{"compound": "Ag6Zn6Sn", "space_group": "Immm", "method": "DFT (r2SCAN)", "ratio of absorption cross-section to particle volume for a small sphere suspended in water at wavelengths of 400 to 700 nm [μm²/μm³]": 9.4, "ratio of absorption cross-section to particle volume for a small sphere suspended in water at wavelengths of 700 to 1350 nm [μm²/μm³]": 2.6}
{"compound": "TaNi2Al5 (100) surface", "space_group": "I4/mmm", "system": "7.9 Å film", "method": "SG4", "DOS near EF (about ±0.2 eV) [states/eV per atom]": 0.373}
{"compound": "V6PtSi", "space_group": "Pm-3", "method": "DFT (r2SCAN)", "electric field gradient Vzz at V [×10²¹ V/m²]": -1.62, "(Vxx − Vyy)/Vzz at the V site": 0.71, "V NQCC (absolute value) [MHz]": 2.04, "frequency of the uppermost V NQR line [MHz]": 0.414, "electric field gradient Vzz at Pt [×10²¹ V/m²]": 0.00, "electric field gradient Vzz at Si [×10²¹ V/m²]": 0.00}
{"compound": "Ga4Te3Se", "space_group": "Pm", "system": "+4.5% shear strain between [100] and [010]", "method": "HSE06+D3(BJ)", "calculated Eg [eV]": 0.65}